First-principles data

Crystal & Space group & Theory & Result \\
\hline
Ra3Mg2Hg & P-3m1 & PBEsol & logarithmic mean energy of the phonons that couple 6.6 meV; product of λ and the phonons' mean square energy 33 meV² \\
CaPtSi$_{3}$ & I4mm & PBEsol & logarithmic mean energy of the phonons that couple 20.0 meV; London penetration depth without defects 50 nm; coherence length without defects 757 nm; product of λ and the phonons' mean square energy 337 meV² \\
ZrAl3-type Pd3In & I4/mmm & PBEsol & logarithmic mean energy of the phonons that couple 12.8 meV; product of λ and the phonons' mean square energy 16 meV² \\
BaAu$_{2}$ & P6/mmm & PBEsol & logarithmic mean energy of the phonons that couple 5.8 meV; product of λ and the phonons' mean square energy 17 meV² \\
ScMoC$_{2}$ & P6$_{3}$/mmc & PBEsol & logarithmic mean energy of the phonons that couple 25.8 meV; London penetration depth without defects 75 nm; coherence length without defects 3 nm; spread of the superconducting gap over the Fermi surface 27 %; product of λ and the phonons' mean square energy 2613 meV² \\
NaCa2 & I4/mmm & PBEsol & logarithmic mean energy of the phonons that couple 10.7 meV; product of λ and the phonons' mean square energy 18 meV² \\
LiHf$_{2}$Re & Fm-3m & PBEsol & logarithmic mean energy of the phonons that couple 13.1 meV; London penetration depth without defects 47 nm; coherence length without defects 755 nm; product of λ and the phonons' mean square energy 151 meV² \\